Simulation summary

rhombohedral CdMgO₂ (R-3m) | r2SCAN | unit cell volume (hexagonal axes) 134.1 Å³ | number of formula units Z 3 | volume per atom 11.18 Å³
tetragonal MnNa₂O₄Rb (I-4) | r2SCAN | unit cell volume (Z = 2) 269.4 Å³
rhombohedral GeInP (R3m) | HSE06 | unit cell volume (hexagonal axes, 9 atoms) 208.9 Å³ | volume per atom 23.21 Å³
trigonal AgCaNi₂Zn₂ (P-3m1) | PBEsol | unit cell volume (6 atoms) 96.92 Å³ | volume per atom 16.15 Å³
monoclinic AsNaS₂ (P2₁/c) | r2SCAN | unit cell volume 377.1 Å³ | number of atoms in the cell 16
orthorhombic BBeNi (Pnma) | r2SCAN | unit cell volume 92.64 Å³ | number of formula units Z 4
GaGeAs (R-3m) | r²SCAN+SOC | unit cell volume (hexagonal axes, 18 atoms) 413.4 Å³
rhombohedral Ge₆₄Pt (R-3m) | PBEsol | unit cell volume (hexagonal axes, 195 atoms) 4442 Å³ | volume per atom 22.78 Å³
tetragonal AlNbO₄ (aluminium niobate) (P-4m2) | r2SCAN | unit cell volume 58.91 Å³ | number of formula units Z 1
monoclinic Zn₂P₂S₆ (zinc phosphorus trisulfide) (C2/m) | HSE06 | unit cell volume 469.2 Å³ | number of atoms in the cell 20 | volume per atom 23.46 Å³
monoclinic AgAuRb₂Te₂ (C2/m) | PBEsol | unit cell volume 478.1 Å³ | number of atoms in the cell 12
tetragonal AlZn (P4/nmm) | r2SCAN | unit cell volume 60.68 Å³ | number of formula units Z 2
orthorhombic In₂Sn₅V₃ (Amm2) | r2SCAN | unit cell volume (20 atoms) 451.2 Å³
monoclinic HfO₈Zr₃ (C2/c) | SevenNet-l3i5 (machine-learned potential) | unit cell volume (48 atoms) 558.3 Å³
monoclinic CoNi₂Pt₆Zn₃ (C2/m) | HSE03 (remark: doubtful) | unit cell volume (24 atoms) 336.8 Å³
tetragonal Mn₃Si (trimanganese silicide) (P4₂/n) | r2SCAN | unit cell volume (32 atoms) 442.2 Å³ | volume per atom 13.82 Å³
tetragonal Li₄SnTl₃ (I4/mmm) | r2SCAN | unit cell volume 330.7 Å³ | number of formula units Z 2 | volume per atom 20.67 Å³
cubic Fe₂Pd (Fd-3m) | PET-OMat-S (machine-learned potential) | unit cell volume (24 atoms) 310.8 Å³
tetragonal F₄HgMn (I4₁md) | r²SCAN+U | unit cell volume (24 atoms) 354.5 Å³
trigonal Pt₂SrZn₂Zr (P-3m1) | PET-OMAD-S (machine-learned potential) | unit cell volume (6 atoms) 120.8 Å³ | volume per atom 20.14 Å³
orthorhombic Ni₅Pt₆Si (Cmmm) | r2SCAN | unit cell volume (24 atoms) 315.2 Å³ | volume per atom 13.14 Å³
trigonal In₃Ni₂ (P-3m1) | r2SCAN | unit cell volume 88.00 Å³ | number of atoms in the cell 5
InAl2P2N (I-4m2) | PET-OMat-S (machine-learned potential) | unit cell volume 218.3 Å³ | number of formula units Z 2
trigonal B₃BiP₂ (P3m1) | r2SCAN | unit cell volume 172.9 Å³ | number of formula units Z 2 | volume per atom 14.41 Å³
orthorhombic HfO₆Sr₂Ti (Amm2) | LDA | unit cell volume 252.2 Å³ | number of formula units Z 2
trigonal Hf₃S₄Te₄V (P3m1) | rVV10 | unit cell volume 314.0 Å³ | number of atoms in the cell 12 | volume per atom 26.16 Å³
orthorhombic AgCl₂Cs (Cmcm) | rev-vdW-DF2 | unit cell volume 469.8 Å³ | number of atoms in the cell 16
B2 AgY | PET-OMAD-S (machine-learned potential) | unit cell volume (2 atoms) 45.92 Å³
orthorhombic CsCuNaSb (Pbcm) | r2SCAN | unit cell volume (16 atoms) 517.6 Å³
rhombohedral AsHgSb (R3m) | r²SCAN+rVV10 | unit cell volume (hexagonal axes, Z = 3) 258.5 Å³
tetragonal CuPd₄ (I4/mmm) | PBEsol | unit cell volume 139.4 Å³ | number of formula units Z 2
CdI2-type hafnium diselenide | PET-MAD-S 1.6+D3(BJ) (machine-learned potential) | unit cell volume (Z = 1) 75.33 Å³